DFT results

When chalcopyrite MgSnAs2 (space group I-42d) is calculated with r²SCAN+rVV10, the hole mass (in the ab plane) is 0.55 m_e and the hole mass (along c) is 0.42 m_e.
We ran r2SCAN on RbPa(PO4)2 (space group P-3) and found that its hole mass (in the ab plane) is 4.2 m_e and its hole mass (along c) is 4.0 m_e.
We ran r²SCAN+rVV10 on CaIn2Te4 (space group I422) and found that its hole mass (in the ab plane) is 0.59 m_e and its hole mass (along c) is 0.72 m_e.
When C14H10BrN3O3S (space group P-1) is calculated with r²SCAN+rVV10, the hole mass (at 7° from a) is 6.4 m_e and the hole mass (at 8° from the normal to the ac plane) is 9.7 m_e.